Calculated properties

crystal & symmetry & functional & result \\
\hline
NaLiNiPO$_4$F & P2$_1$/c & r²SCAN+U & rms displacement along one axis at 0 K (Na) 0.068 Å; rms displacement along one axis at 0 K (Li) 0.084 Å; rms displacement along one axis at 0 K (Ni) 0.040 Å; rms displacement along one axis at 0 K (P) 0.040 Å; rms displacement along one axis at 0 K (O) 0.059 Å; rms displacement along one axis at 0 K (F) 0.059 Å \\
palladium boride Pd$_2$B & Pnnm & DFT (r2SCAN) & rms displacement along one axis at 0 K (Pd) 0.037 Å; rms displacement along one axis at 0 K (B) 0.060 Å \\
gallium aluminum telluride Ga$_2$AlTe$_3$ & C2/m & r²SCAN+rVV10 & rms displacement along one axis at 0 K (Ga) 0.047 Å; rms displacement along one axis at 0 K (Al) 0.056 Å; rms displacement along one axis at 0 K (Te) 0.042 Å \\
Ba$_6$Te$_2$Se$_3$S & C2/m & r²SCAN+rVV10 & rms displacement along one axis at 0 K (Ba) 0.041 Å; rms displacement along one axis at 0 K (Te) 0.041 Å; rms displacement along one axis at 0 K (Se) 0.047 Å; rms displacement along one axis at 0 K (S) 0.061 Å \\